- RhRu7 (space group Fmm2): GFN1-xTB (tight binding) cell volume V 451.5 Å³, number of atoms in the cell 32
- GaScO3 (space group Pcca): r2SCAN cell volume V 231.9 Å³, number of atoms in the cell 20
- cubic ZrO2 (space group Fm-3m): PBEsol cell volume V 129.7 Å³, number of atoms in the cell 12, volume per atom 10.81 Å³
- B2 scandium monophosphide: PBEsol cell volume V (2 atoms) 33.84 Å³, volume per atom 16.92 Å³
- Sr3GeSi2O9 (space group C2/c): r²SCAN+rVV10 cell volume V 903.6 Å³, number of formula units Z 4
- CrUO9Se (space group P-1): r²SCAN+rVV10 cell volume V (24 atoms) 361.9 Å³
- PtZrMg (space group P-62m): LDA cell volume V (9 atoms) 162.6 Å³
- CuCsAs (space group C2/m): LDA cell volume V (12 atoms) 336.0 Å³, volume per atom 28.00 Å³
- NaLi11P4 (space group R-3m): r²SCAN+rVV10 cell volume V (hexagonal axes) 646.6 Å³, number of atoms in the cell 48, volume per atom 13.47 Å³
- InGaSbN (space group P4/nmm): r²SCAN+SOC cell volume V 161.7 Å³, number of atoms in the cell 8, volume per atom 20.21 Å³
- In4Sb3As (space group Pm-3m): PET-OMAD-S (machine-learned potential) cell volume V 210.6 Å³, number of atoms in the cell 8
- RuIrP (space group F-43m): r2SCAN cell volume V 169.0 Å³, number of atoms in the cell 12, volume per atom 14.08 Å³
- Au3Rh2IrFe6 (space group C2/m): PBEsol cell volume V (Z = 2) 324.8 Å³
- α-cristobalite silicon(IV) oxide (space group P4_12_12): SevenNet-0 (machine-learned potential) cell volume V 184.3 Å³, number of formula units Z 4
- calcium pernitride (CaN2) (space group I4/mmm): PET-OMAD-S (machine-learned potential) cell volume V (Z = 2) 74.11 Å³, volume per atom 12.35 Å³
- Al3Ni3WTi (space group R3m): PET-OMat-S (machine-learned potential) cell volume V (hexagonal axes) 323.4 Å³, number of atoms in the cell 24, volume per atom 13.48 Å³